DFT results

formula & space group & method & result \\
\hline
BaPt(CN)$_{4}$ & Immm, No. 71 & r2SCAN & unit cell volume 512.8 Å³; number of atoms in the cell 20 \\
CuZn$_{4}$AlS$_{6}$ & P2$_{1}$, No. 4 & HSE06 & unit cell volume 469.4 Å³; number of formula units Z 2; volume per atom 19.56 Å³ \\
Rb$_{3}$LuBr$_{6}$ & R-3c, No. 167 & r2SCAN+rVV10 & unit cell volume (hexagonal axes) 2236 Å³; number of atoms in the cell 60 \\
In2Al2NSb3 & P3m1 & HSEsol & unit cell volume (Z = 1) 209.9 Å³ \\
CaNi$_{5}$Si$_{2}$ & Immm, No. 71 & r2SCAN & unit cell volume (16 atoms) 211.4 Å³; volume per atom 13.21 Å³ \\
GaAl$_{7}$P$_{8}$ & Pm, No. 6 & PBEsol & unit cell volume (16 atoms) 326.8 Å³ \\
MgZnO$_{2}$ & Pna2$_{1}$, No. 33 & PBE & unit cell volume 196.0 Å³; number of formula units Z 4 \\
Ba$_{2}$MgCd$_{4}$Al$_{3}$ & P-4m2, No. 115 & MACE-MPA-0 (machine-learned potential) & unit cell volume 270.2 Å³; number of formula units Z 1 \\
orthorhombic barium dihydride & - & PBE & unit cell volume 223.4 Å³; number of formula units Z 4 \\
La16Si23CO72 & Cm & r2SCAN & unit cell volume (224 atoms) 3212 Å³ \\
Ga$_{2}$AlInAs$_{3}$Sb & Pmm2, No. 25 & PBEsol & unit cell volume 203.3 Å³; number of formula units Z 1 \\
Rb$_{2}$CaMnBr$_{6}$ & R-3, No. 148 & r2SCAN+U+rVV10 & unit cell volume (hexagonal axes, Z = 3) 969.0 Å³ \\
2H-SiGe & - & PBE & unit cell volume 87.56 Å³; number of formula units Z 2 \\
Sr$_{3}$AsBi & Pmmn, No. 59 & LDA & unit cell volume (10 atoms) 340.0 Å³ \\
Cs2Na2SeTe & P4mm & r2SCAN0 & unit cell volume 220.8 Å³; number of atoms in the cell 6 \\
Tl$_{2}$CuMnCl$_{6}$ & Pbam, No. 55 & r2SCAN+rVV10 & unit cell volume (Z = 2) 466.0 Å³; volume per atom 23.30 Å³ \\
MnCu$_{12}$Zn$_{3}$ & P4/mmm, No. 123 & r2SCAN & unit cell volume 192.3 Å³; number of formula units Z 1; volume per atom 12.02 Å³ \\
PbY$_{4}$Te$_{3}$ & I4/mmm, No. 139 & r2SCAN+rVV10 & unit cell volume (Z = 2) 471.0 Å³ \\
CaLaPuO6 & P-31c & r2SCAN+U & unit cell volume (Z = 2) 280.6 Å³ \\
NiAs-type beryllium telluride & - & r2SCAN+D3(BJ) & unit cell volume (Z = 2) 75.65 Å³ \\
LaYRu2CSi2 & Cm & PET-OMat-S (machine-learned potential) & unit cell volume 250.2 Å³; number of formula units Z 2 \\
AgCd$_{2}$AlTe$_{4}$ & I-42m, No. 121 & AM05 & unit cell volume 514.8 Å³; number of formula units Z 2 \\
Lu2O3 & Pnma & r2SCAN & unit cell volume 261.6 Å³; number of formula units Z 4 \\
monoclinic Ge₄SSe₆Sn₄Te & Pm, No. 6 & PBEsol & unit cell volume 390.4 Å³; number of formula units Z 1; volume per atom 24.40 Å³ \\
Na$_{3}$FeB$_{4}$O$_{9}$ & P2$_{1}$/m, No. 11 & r2SCAN+U & unit cell volume (34 atoms) 367.5 Å³ \\
In$_{2}$GaP$_{3}$ & P3m1, No. 156 & GFN1-xTB (tight binding) & unit cell volume 149.2 Å³; number of atoms in the cell 6; volume per atom 24.87 Å³ \\
CaNiSi3 & Cmmm & r2SCAN & unit cell volume (20 atoms) 333.5 Å³ \\
Ta$_{3}$V & P2/m, No. 10 & PET-OMAD-S (machine-learned potential) & unit cell volume (Z = 1) 66.45 Å³ \\
B1 zinc monoxide & - & r2SCAN & unit cell volume 78.32 Å³; number of atoms in the cell 8 \\
MgBe$_{3}$Te$_{4}$ & P6$_{3}$mc, No. 186 & r2SCAN+rVV10 & unit cell volume (16 atoms) 400.2 Å³ \\
CaMg$_{8}$ & I4/mmm, No. 139 & r2SCAN & unit cell volume (18 atoms) 439.7 Å³ \\
Ca$_{2}$AlN$_{4}$ & I4/mmm, No. 139 & r2SCAN & unit cell volume (Z = 2) 174.7 Å³; volume per atom 12.48 Å³ \\